Simulation summary

copper(I) oxide (Cu₂O) (space group Pn3̄m) was studied in rigid-ion Morse (force field), where its conventional cell volume (6 atoms) equals 77.88 Å³ and its volume per atom equals 12.98 Å³. Within PBE, the W-Ru compound WRu (space group P4/mmm) is found to have a conventional cell volume of 30.01 Å³ and a number of atoms in the cell of 2. Within HSE06, BiTeCl (space group P63mc) is found to have a conventional cell volume (Z = 2) of 216.7 Å³. Within PET-OMat-S (machine-learned potential), the Ru-Cu compound RuCu (space group P6̄m2) is found to have a conventional cell volume of 26.13 Å³ and a number of formula units Z of 1. Within r²SCAN, GeB₄O₇ (space group P1̄) is found to have a conventional cell volume of 319.9 Å³ and a number of atoms in the cell of 24. Within PBE, Na7Au (space group Fm-3m) is found to have a conventional cell volume (32 atoms) of 975.4 Å³. the La-Au-Ag-Sn compound La₂Au₄AgSn (space group R3̄m) was studied in PBE, where its conventional cell volume (hexagonal axes) equals 564.2 Å³ and its number of formula units Z equals 3. Within PBEsol, strontium fluoride (SrF₂) (space group P6̄2m) is found to have a conventional cell volume of 128.8 Å³ and a number of atoms in the cell of 9.